Ce2NpN2Se2 [#12]
functional: DFT-r2SCAN
magnetic moment per atom: 0.71 μ_B/atom

OsBr4 [#61]
functional: r²SCAN+rVV10
magnetic moment per atom: 0.00 μ_B/atom

Li2YNpF8 [I-4]
functional: r²SCAN+U
magnetic moment per atom: 0.33 μ_B/atom

Fe6RhPd [#65]
functional: DFT-r2SCAN
magnetic moment per atom: 2.37 μ_B/atom

NiReF6 [P-1]
functional: r²SCAN+U+rVV10
magnetic moment per atom: 0.00 μ_B/atom

LiCa2Mn2P3 [#63]
functional: DFT-HSE06
magnetic moment per atom: 0.00 μ_B/atom

Gd5Si3 [#193]
functional: vdW-DF-cx
magnetic moment per atom: 4.64 μ_B/atom

Fe2Co2In [#166]
functional: DFT-HSE06
magnetic moment per atom: 1.90 μ_B/atom

C4H4CuN4O6 [#53]
functional: r²SCAN+rVV10
magnetic moment per atom: 0.00 μ_B/atom

5H-BaIrO3 [#12]
functional: DFT-r2SCAN
magnetic moment per atom: 0.20 μ_B/atom
experiment: BaIrO3 (9R, C2/m): saturation moment per atom = 0.006 μB (single crystal, weak ferromagnetism, approximate, below Tc)

Al2CS [#21]
functional: DFT-r2SCAN
magnetic moment per atom: 0.00 μ_B/atom

monoclinic CoGe [#12]
functional: DFT-r2SCAN
magnetic moment per atom: 0.00 μ_B/atom